1. NiPd(NH3)4(C2O4)2·4H2O [I222]: r2SCAN+U+rVV10 asymptotic Curie temperature -1.5 K